DFT results

[r2SCAN] ScPt7Si2 [I4/mmm, no. 139]: total spin moment per formula unit = 0.00 μB
[r2SCAN] VWCr14 [Cmmm, no. 65]: total spin moment per formula unit = 0.21 μB